Simulation summary

monoclinic Ti4Pb2O9F2 in No. 12, +2% biaxial strain in the (010) plane, other dimensions held by GGA-PBEsol → harmonic mean of the directional hole effective masses 3.131 m_e, half-trace of the in-plane stress tensor (compression negative) 4.522 GPa
orthorhombic SbAsSe3 in No. 62, Se on the As site, in the growth that favours it most by r2SCAN+rVV10 with HSE06 band edges (remark: further charges may be stable) → energy of defect formation with the Fermi level at the gap centre 0.77 eV